According to HSE06+SOC, electrons in the conduction band of monoclinic ZrO2 (P21/c) has a Seebeck coefficient (1e+18 cm⁻³ doping, 900 K) of -748 uV/K, a Seebeck coefficient (1e+19 cm⁻³ doping, 900 K) of -550 uV/K, a Seebeck coefficient (1e+20 cm⁻³ doping, 900 K) of -353 uV/K and a Seebeck coefficient (1e+21 cm⁻³ doping, 900 K) of -169 uV/K.
According to r²SCAN, the lithium dysprosium sulfide LiDyS2 (R-3m) has an average volume per atom of 20 A^3/atom.